Computed values

[r²SCAN] orthorhombic ZrO2 (Pca2_1): unit cell volume = 136.7 Å³, number of atoms in the cell = 12
[r2SCAN+rVV10+SOC] hexagonal ScInS2 (P6_3/mmc): unit cell volume = 176.9 Å³, number of formula units Z = 2
[r2SCAN+rVV10] triclinic Al2GeSiTe6 (P1): unit cell volume (10 atoms) = 327.7 Å³, volume per atom = 32.77 Å³
[r²SCAN] rhombohedral In2CO (R-3m): unit cell volume (hexagonal axes, Z = 6) = 354.5 Å³